Computed values

r2SCAN predicts that ErCd₂ [P6/mmm, No. 191] has an average atomic basin volume of erbium from Bader analysis of 18.6 Å^3 and an average atomic basin volume of cadmium from Bader analysis of 26.0 Å^3. r2SCAN gives ZnTi(BO₃)₂ [P2₁/c, No. 14] an average atomic basin volume of zinc from Bader analysis of 8.8 Å^3, an average atomic basin volume of titanium from Bader analysis of 6.8 Å^3, an average atomic basin volume of boron from Bader analysis of 1.4 Å^3 and an average atomic basin volume of oxygen from Bader analysis of 12.6 Å^3. r2SCAN+rVV10 predicts that K₂YSbSe₄ [P2/m, No. 10] has an average atomic basin volume of potassium from Bader analysis of 21.3 Å^3, an average atomic basin volume of yttrium from Bader analysis of 15.4 Å^3, an average atomic basin volume of antimony from Bader analysis of 22.3 Å^3 and an average atomic basin volume of selenium from Bader analysis of 37.3 Å^3. r2SCAN predicts that TaNi4Pt [F-43m] has an average atomic basin volume of tantalum from Bader analysis of 12.6 Å^3, an average atomic basin volume of nickel from Bader analysis of 10.5 Å^3 and an average atomic basin volume of platinum from Bader analysis of 17.8 Å^3.